Computed values

Calculations on VFe4Au (F-43m) with r2SCAN yield a colour CIELAB (L*) of 80, a colour CIELAB (a*) of -2, a colour CIELAB (b*) of 0.00 and a colour CIELAB (C*) of 2.